Computed values

According to DFT (r2SCAN), eta-Ru2Zr4N has a ΔH_f of -0.9 eV atom⁻¹.
According to r2SCAN+rVV10, Co2MoHfSi2 (Cmc2_1) (remark: the magnetic order is undecided) has a net magnetization of 0.0 μB/atom.